Computed values

GGA-PBEsol predicts that Pb2HfSnO6 in P4mm has a unit-cell volume (10 atoms) of 138.8 Å³.
GGA-PBEsol gives HfTaNb in P3m1, trigonal a unit-cell volume (3 atoms) of 56.16 Å³ and a volume per atom of 18.72 Å³.
HSEsol gives chalcopyrite zinc tin phosphide a unit-cell volume (16 atoms) of 354.7 Å³.
PET-OMAD-S (machine-learned potential) predicts that thortveitite (scandium disilicate) in C2/m, monoclinic has a unit-cell volume (22 atoms) of 252.5 Å³.
r2SCAN meta-GGA predicts that α-aluminum fluoride in R-3c, rhombohedral has a unit-cell volume (hexagonal axes, Z = 6) of 257.8 Å³ and a volume per atom of 10.74 Å³.
DFT-LDA gives KAlTi2O6 in Amm2, orthorhombic a unit-cell volume of 308.8 Å³ and a number of atoms in the cell of 20.
MACE-MPA-0 (machine-learned potential) gives Hf3MoNb2N6 in P-3m1, trigonal a unit-cell volume of 135.7 Å³ and a number of atoms in the cell of 12.
HSE06 hybrid DFT gives cadmium pyroarsenate in Fd-3m, cubic a unit-cell volume (88 atoms) of 927.5 Å³ and a volume per atom of 10.54 Å³.
r2SCAN+U predicts that thortveitite-type manganese pyrophosphate in C2/m, monoclinic has a unit-cell volume (Z = 2) of 253.7 Å³.
r2SCAN+rVV10 predicts that PtOSe in P3m1, trigonal has a unit-cell volume of 45.03 Å³ and a number of formula units Z of 1.
r2SCAN meta-GGA predicts that BaSr2Hf6N9 in P-3m1, trigonal has a unit-cell volume (Z = 1) of 244.1 Å³.
r2SCAN meta-GGA predicts that Ti2BC in Cmcm, orthorhombic has a unit-cell volume of 168.3 Å³ and a number of formula units Z of 4.
GGA-PBE predicts that TiNiGe in Pnma, orthorhombic has a unit-cell volume (Z = 4) of 168.4 Å³ and a volume per atom of 14.03 Å³.
MS0 gives MoWSe6 in P4/n a unit-cell volume (16 atoms) of 489.5 Å³.
MACE-MPA-0 (machine-learned potential) predicts that ordered PbSe0.25Te0.75 in P4/mmm, tetragonal has a unit-cell volume of 273.5 Å³, a number of atoms in the cell of 8 and a volume per atom of 34.19 Å³.
EAM (force field) gives Cu3Co2Ni3 in P-4m2, tetragonal a unit-cell volume (Z = 1) of 90.18 Å³.